Task: estimate the r2SCAN+U result for BiNiUO6 (P-3).
Answer: magnitude of ms(Ni) with SOC 1.65 μB

Task: estimate the DFT (r2SCAN) result for F6Fr2GdTl (Fm-3m).
Answer: magnitude of ms(Gd) with SOC 6.80 μB and net spin magnetic moment including spin–orbit interaction 6.97 μB per formula unit

Task: estimate the MACE-MPA-0 (machine-learned potential) result for Co2MoTa (Cmmm) (remark: without LO-TO splitting).
Answer: highest-frequency Γ mode without LO–TO splitting 206 cm-1

Q: What does hybrid DFT (HSE06) give for Cu6O8Sn (Fm-3m)?
A: The theoretical E_gap is 2.49 eV.

Q: What does DFT (r2SCAN) give for BaInPdSi2 (I4mm)?
A: The unscreened plasma frequency is 4.23 eV, the √⟨v_F²⟩ is 7.42 ×10⁵ m/s, the λ × ρ0 is 20.9 ×10⁻¹⁶ Ω m², the minimum plasma frequency is 4.15 eV, the largest principal plasma frequency is 4.38 eV and the product of bulk resistivity and mean free path (ρ0λ) along the optimal axis is 19.6 ×10⁻¹⁶ Ω m².

Q: What does r2SCAN+rVV10 shifted to the HSE06 gap give for Cl8CsLaZn2 (R-3)?
A: The ordinary refractive index at 589 nm is 1.74 and the refractive index along the c axis at 589 nm is 1.76.

Q: What does r2SCAN+rVV10 give for P63/mmc V2AlC(0001) on P4/nmm BiOF(001)?
A: The d_min (film–substrate) is 1.99 Å and the interfacial dipole shift is 0.98 eV.

Q: What does r2SCAN+rVV10 give for AuLa4SeTe2 (P2/m)?
A: The ρ × λ (worst axis) is 42.9 ×10⁻¹⁶ Ω m².